{"formula": "Pd2NiTe2(010) surface", "sg": "Ibam", "case": "11.3 Å thick layer", "xc": "PET-OMat-S (machine-learned potential)", "specific surface energy [J/m²]": 0.20}
{"formula": "ZnNi2O4", "sg": "Cm", "xc": "r2SCAN+U", "average Zn Bader charge [e]": 1.36, "average Ni Bader charge [e]": 1.45, "average O Bader charge [e]": -1.07}
{"formula": "Pb2Bi2Se5", "sg": "P-3m1", "xc": "r2SCAN+rVV10 shifted to the HSE06 gap", "real part of the refractive index at 589 nm with the electric field perpendicular to c": 5.85, "refractive index n in the crystallographic c direction at λ = 589 nm": 4.97}
{"formula": "Sr6P3N", "sg": "R-3", "xc": "r2SCAN+rVV10", "3p orbital population per P atom (occupied states)": 4.9, "occupied P 3p band center relative to the valence band maximum [eV]": -0.86, "2p orbital population per N atom (occupied states)": 4.9, "occupied N 2p band center relative to the valence band maximum [eV]": -0.59}
{"formula": "AgF2", "sg": "I4/mcm", "xc": "r²SCAN", "electron band mass [mₑ]": 1.40}
{"formula": "ScMo3(110) surface", "sg": "Fm-3m", "xc": "r²SCAN", "specific surface energy [J/m²]": 2.18}
{"formula": "Sr2GeO4", "sg": "Fddd", "case": "interstitial Sr, in the growth that favours it most", "xc": "r2SCAN with HSE06 band edges", "remark": "further charges may be stable", "formation energy at the VBM for charge state +2 [eV]": -2.09}
{"formula": "Mg5In2Sn", "sg": "I4/mmm", "xc": "r²SCAN", "absorption cross section per unit volume of a small sphere in water from 400 to 700 nm [μm²/μm³]": 7.2, "absorption cross section per unit volume of a small sphere in water from 700 to 1350 nm [μm²/μm³]": 2.4}
{"formula": "Ba2AgP2", "sg": "C2/m", "xc": "r2SCAN+rVV10", "elastic shear modulus [GPa]": 29.0, "elastic modulus (E) [GPa]": 73.4, "Poisson's ratio": 0.27, "crystallographic density D_x [g/cm3]": 5.36, "modulus of hydrostatic compression [GPa]": 52.2, "universal anisotropy index A^U": 0.41}
{"formula": "LaRu3B2", "sg": "P6/mmm", "case": "(11-21) surface", "xc": "r²SCAN", "remark": "on (11−21), with the saddle 0.56 eV below the gas", "ΔE‡_diss from H2O(g) (r²SCAN) [eV]": 0.00}
{"formula": "Mg3Ru2ZnSn3", "sg": "P-62m", "xc": "r²SCAN", "B_0 [GPa]": 102}
{"formula": "Cu6MgAl", "sg": "Fm-3m", "xc": "mBEEF", "density of electronic states g(E) within roughly 0.2 eV on either side of the Fermi level [states/eV per atom]": 0.289}